Computed values

Q: What does a search for hops corrected in HSE06 (with a learned potential, which alone relaxed some or all structures) give for ZrTi2O6 [Pbcn] (ion: O, by: vacancy, directions: 1)?
A: The O vacancy migration barrier along the lowest-energy path (HSE06) is 0.88 eV.

Q: What does r2SCAN give for Y6Zn5Si [Cmmm]?
A: The imaginary part of the interband dielectric function at 0.5 eV is 33, the imaginary part of the interband dielectric function at 0.75 eV is 14, the imaginary part of the interband dielectric function at 1 eV is 15, the imaginary part of the interband dielectric function at 1.25 eV is 22, the imaginary part of the interband dielectric function at 1.5 eV is 26 and the imaginary part of the interband dielectric function at 2 eV is 22.